[Boltzmann equation in PET-MAD, on a structure that the potential relaxed and DFT didn't] potassium hexafluoroaurate [R-3, rhombohedral], temperature: 300: coherence (tunnelling) conductivity normalised to total κ_L at room temperature (BTE, MLIP force constants) = 14 %, relative weight of the four-phonon channel in the scattering of phonons that carry heat, from MLIP-based Boltzmann transport at room temperature = 22 %, κ-weighted median phonon MFP (MLIP, BTE, 300 K) = 6.1 nm
[r2SCAN meta-GGA] Mn3O5 [P-1]: crystal density = 4.88 g/cm³, decomposition energy (negative if stable) = 11 meV atom⁻¹, E_coh per atom = 5.03 eV atom⁻¹